Calculated properties

We ran r2SCAN with hybrid band edges on the amorphous SrO/InAs insulator-semiconductor interface (remark: a learned potential made the glass; this method failed its lab check) and found that its electron barrier is 2.475 eV and its hole barrier is 1.414 eV.

We ran r2SCAN+rVV10 with HSE06 band edges on Fm-3m Pd(110) on I-42d ZnGeAs2(110) (remark: this method failed a lab check: a barrier's change between two metals on one substrate) and found that its electron barrier is 0.653 eV and its hole barrier is 0.369 eV.

We ran r2SCAN with HSE06 band edges on Zr5Si3/H-terminated diamond(111) (remark: this method failed its lab check) and found that its electron barrier is 4.43 eV and its hole barrier is 0.87 eV.

When V3B2 on AlGaAs2(001) is calculated with r2SCAN with HSE06 band edges (remark: this method failed its lab check), the electron barrier is 0.65 eV and the hole barrier is 1.09 eV.

We ran r2SCAN with HSE06 band edges on Nb3In/Ge(111) (remark: this method failed its lab check) and found that its electron barrier is 0.50 eV and its hole barrier is 0.16 eV.

When Cu(111)/corundum-type In2O3(01−12) is calculated with r2SCAN+rVV10 with HSE06 band edges, the electron barrier is -0.0308 eV.

We ran r2SCAN+rVV10 with HSE06 band edges on the SnSe monolayer/Mo(100) interface (remark: the sheet didn't stay whole; this method failed a lab check: a barrier's change between two contacts, against spectra) and found that its electron barrier is 0.554 eV and its hole barrier is 0.991 eV.

We ran r2SCAN+rVV10 with HSE06 band edges on Pd(001)/brookite-type TiO2(110) and found that its electron barrier is 0.71 eV. As measured, Pd on TiO2 has a Schottky barrier for electrons of 0.67 eV (initial value in air, before hydrogen exposure).

We ran r2SCAN+rVV10 with HSE06 band edges on I4/mcm Hf2Ge(112) on P-3m1 PtS2(0001) (remark: this method failed a lab check: a barrier's change between two metals on one substrate) and found that its electron barrier is 0.76 eV and its hole barrier is 0.44 eV.

When the cubic ZrMo2(110)/cubic GeTe(110) interface is calculated with r2SCAN+rVV10 with HSE06 band edges (remark: this method failed a lab check: a barrier's change between two metals on one substrate), the electron barrier is 0.245 eV and the hole barrier is 0.0362 eV.

When P63/mmc AuSn(10-10) on Fm-3m KCl(100), fit 2 is calculated with r2SCAN+rVV10 with HSE06 band edges (remark: this method failed a lab check: a barrier's change between two metals on one substrate), the electron barrier is 2.86 eV and the hole barrier is 3.74 eV.

We ran r2SCAN+rVV10 with HSE06 band edges on the hexagonal MoN(11-20)/tetragonal MnF2(101) interface (remark: this method failed a lab check: a barrier's change between two metals on one substrate) and found that its electron barrier is 2.09 eV and its hole barrier is 2.73 eV.